1. Y4ZnAl12 [Im-3m]: r2SCAN interband imaginary permittivity ε″ at 3 eV 16, interband imaginary permittivity ε″ at 5 eV 7.0
2. YNi4In [Cmmm]: r2SCAN interband imaginary permittivity ε″ at 3 eV 8.5, interband imaginary permittivity ε″ at 5 eV 6.5
3. Mg4In4Ga [I4/mmm]: r2SCAN interband imaginary permittivity ε″ at 0.5 eV 165, interband imaginary permittivity ε″ at 0.75 eV 116, interband imaginary permittivity ε″ at 1 eV 84, interband imaginary permittivity ε″ at 1.25 eV 57, interband imaginary permittivity ε″ at 1.5 eV 34, interband imaginary permittivity ε″ at 2 eV 15
4. TiTa2Ge2 [P4/mbm]: r2SCAN interband imaginary permittivity ε″ at 0.5 eV 67, interband imaginary permittivity ε″ at 0.75 eV 52, interband imaginary permittivity ε″ at 1 eV 43, interband imaginary permittivity ε″ at 1.25 eV 32, interband imaginary permittivity ε″ at 1.5 eV 31, interband imaginary permittivity ε″ at 2 eV 22
5. NbIrB3 [Cmcm]: r2SCAN interband imaginary permittivity ε″ at 0.5 eV 61, interband imaginary permittivity ε″ at 0.75 eV 41, interband imaginary permittivity ε″ at 1 eV 33, interband imaginary permittivity ε″ at 1.25 eV 33, interband imaginary permittivity ε″ at 1.5 eV 30, interband imaginary permittivity ε″ at 2 eV 21
6. Hf2Ru3In [P4/mmm]: r2SCAN interband imaginary permittivity ε″ at 3 eV 18, interband imaginary permittivity ε″ at 5 eV 11
7. CaMg3Ag [Cmmm]: r2SCAN interband imaginary permittivity ε″ at 3 eV 3.7, interband imaginary permittivity ε″ at 5 eV 2.2
8. TiPt6Zn5 [C2/m]: r2SCAN interband imaginary permittivity ε″ at 3 eV 16, interband imaginary permittivity ε″ at 5 eV 8.3
9. SrPd3As2 [C2/m]: r2SCAN interband imaginary permittivity ε″ at 3 eV 8.2, interband imaginary permittivity ε″ at 5 eV 6.0
10. RhSnTe4 [C2/m]: r2SCAN+rVV10 interband imaginary permittivity ε″ at 0.5 eV 26, interband imaginary permittivity ε″ at 0.75 eV 17, interband imaginary permittivity ε″ at 1 eV 12, interband imaginary permittivity ε″ at 1.25 eV 14, interband imaginary permittivity ε″ at 1.5 eV 13, interband imaginary permittivity ε″ at 2 eV 19
11. MgRh2P [Pnma]: r2SCAN interband imaginary permittivity ε″ at 3 eV 9.4, interband imaginary permittivity ε″ at 5 eV 6.6
12. Sr2Ir4AlSi3 [P-4m2]: r2SCAN interband imaginary permittivity ε″ at 0.5 eV 54, interband imaginary permittivity ε″ at 0.75 eV 46, interband imaginary permittivity ε″ at 1 eV 31, interband imaginary permittivity ε″ at 1.25 eV 27, interband imaginary permittivity ε″ at 1.5 eV 20, interband imaginary permittivity ε″ at 2 eV 15
13. L10 Ni2FeGa [I4/mmm]: r2SCAN interband imaginary permittivity ε″ at 0.5 eV 23, interband imaginary permittivity ε″ at 0.75 eV 17, interband imaginary permittivity ε″ at 1 eV 11, interband imaginary permittivity ε″ at 1.25 eV 9.9, interband imaginary permittivity ε″ at 1.5 eV 11, interband imaginary permittivity ε″ at 2 eV 22
14. AcCuGa6 [P4/mmm]: r2SCAN interband imaginary permittivity ε″ at 0.5 eV 130, interband imaginary permittivity ε″ at 0.75 eV 58, interband imaginary permittivity ε″ at 1 eV 37, interband imaginary permittivity ε″ at 1.25 eV 30, interband imaginary permittivity ε″ at 1.5 eV 25, interband imaginary permittivity ε″ at 2 eV 24
15. Ca4Ni2CuC5 [C2/m]: r2SCAN interband imaginary permittivity ε″ at 0.5 eV 13, interband imaginary permittivity ε″ at 0.75 eV 8.9, interband imaginary permittivity ε″ at 1 eV 7.8, interband imaginary permittivity ε″ at 1.25 eV 8.3, interband imaginary permittivity ε″ at 1.5 eV 9.9, interband imaginary permittivity ε″ at 2 eV 6.6